First-principles data

compound	symmetry	method	result
InScN2	P4/mmm, tetragonal	DFT-LDA	volume of the unit cell 46.19 Å³; number of formula units Z 1
Ce2FeNiN	P4/mmm	HSE06 hybrid DFT	cell volume V (5 atoms) 83.42 Å³